| formula | space group | method | real part of the dielectric function at 633 nm | imaginary dielectric function ε$_{2}$(633 nm) |
|---|---|---|---|---|
| CuPd$_{3}$Si$_{4}$Sr$_{2}$ | P$\bar{4}$m2, No. 115 | DFT-r2SCAN | -12 | 10 |